Simulation summary

HSEsol run on CdZnP4 (Pc) finished: cell volume V = 511.0 Å³, number of formula units Z = 4
r²SCAN run on ZnSe (Fm-3m) finished: cell volume V (8 atoms) = 150.2 Å³
r2SCAN+rVV10 run on C10H12O2 (P-1) finished: cell volume V = 656.6 Å³, number of formula units Z = 3
GGA-PBE run on TaRuSi (Pnma) finished: cell volume V = 178.0 Å³, number of atoms in the cell = 12, volume per atom = 14.83 Å³
GGA-PBEsol run on MgGaNO (Pca21) finished: cell volume V (16 atoms) = 188.3 Å³
HSE run on RbNaCdF6 (P312) finished: cell volume V (Z = 1) = 176.2 Å³
rev-vdW-DF2 run on KSbP2Se6 (P21) finished: cell volume V (20 atoms) = 543.6 Å³
PET-OMat-S+D3(BJ) (machine-learned potential) run on BiSbTe3 (P2/m) finished: cell volume V (Z = 2) = 329.8 Å³, volume per atom = 32.98 Å³
PET-OMat-S (machine-learned potential) run on Ga2AlAsSb2 (P3m1) finished: cell volume V (6 atoms) = 168.5 Å³
CHGNet 0.3.0 (machine-learned potential) run on NbAs2 (C2/m) finished: cell volume V (Z = 4) = 224.7 Å³, volume per atom = 18.73 Å³
r2SCANh run on CdAsP (I212121) finished: cell volume V (Z = 4) = 284.9 Å³
r2SCAN+D3(BJ) run on AsSCl (P21/m) finished: cell volume V (Z = 2) = 140.4 Å³
PBE+D3(BJ) run on thortveitite-type Mg2P2O7 finished: cell volume V (22 atoms) = 240.9 Å³
SevenNet-0+D3(BJ) (machine-learned potential) run on PdO2F2 (P-1) finished: cell volume V (Z = 2) = 124.4 Å³
HSE run on BaMnFeP2 (I-4m2) (remark: doubtful: the cells may be in different spin or electronic states, so their differences needn't come from the stated change) finished: cell volume V (10 atoms) = 209.2 Å³
GGA-PBEsol run on SrNiIn3 (Fmm2) finished: cell volume V = 475.2 Å³, number of atoms in the cell = 20
GGA-PBEsol run on TiMoN (F222) finished: cell volume V = 280.7 Å³, number of atoms in the cell = 24
PET-OMat-S (machine-learned potential) run on Fe2IrNi (P4/mmm) finished: cell volume V = 100.4 Å³, number of formula units Z = 2
r²SCAN run on NaSrZnBi (F-43m) finished: cell volume V (16 atoms) = 474.4 Å³
r²SCAN run on Cs2PdF3Cl (Amm2) finished: cell volume V (14 atoms) = 366.4 Å³
r²SCAN run on MgTa2F12 (I41/amd) finished: cell volume V = 996.0 Å³, number of formula units Z = 4
LDA run on phenakite (Be2SiO4) finished: cell volume V (hexagonal axes) = 1082 Å³, number of formula units Z = 18
r²SCAN run on SrScAlTiO6 (P21/c) finished: cell volume V (40 atoms) = 521.6 Å³, volume per atom = 13.04 Å³
r²SCAN run on Cu2HgSiS3Se (Cm) finished: cell volume V = 319.8 Å³, number of atoms in the cell = 16